Calculated properties

tetragonal Ir2Zn2B (P4/mbm) by DFT (r2SCAN) => energy above hull (E_hull) 22 meV atom⁻¹, energy of cohesion 4.99 eV atom⁻¹, density of states at the Fermi level 0.39 per eV per atom, unenhanced Sommerfeld coefficient γ 4.60 mJ/(mol K²), density 13.13 g cm⁻³, ΔEf with SOC -0.295 eV atom⁻¹
cubic CaPdAuBi (F-43m) by DFT (r2SCAN) => energy above hull (E_hull) 132 meV atom⁻¹, energy of cohesion 3.52 eV atom⁻¹, density of states at the Fermi level 0.32 per eV per atom, unenhanced Sommerfeld coefficient γ 3.00 mJ/(mol K²), density 10.57 g cm⁻³, ΔEf with SOC -0.514 eV atom⁻¹
W2Fe (I4/mcm) by DFT (r2SCAN) => energy above hull (E_hull) 263 meV atom⁻¹, energy of cohesion 6.60 eV atom⁻¹, density of states at the Fermi level 0.65 per eV per atom, unenhanced Sommerfeld coefficient γ 4.56 mJ/(mol K²), density 16.68 g cm⁻³, ΔEf with SOC 0.267 eV atom⁻¹
tetragonal Sc2Zr2Zn (I4/mmm) by DFT (r2SCAN) => energy above hull (E_hull) 50 meV atom⁻¹, energy of cohesion 4.31 eV atom⁻¹, density of states at the Fermi level 1.03 per eV per atom, unenhanced Sommerfeld coefficient γ 12.10 mJ/(mol K²), density 5.19 g cm⁻³